First-principles data

ScYAl2As4 [I4/mmm, no. 139] / GGA-PBEsol / cell volume V (Z = 2): 328.6 Å³
MgSiS3 [C2/c] / r²SCAN / cell volume V: 796.7 Å³ / number of formula units Z: 8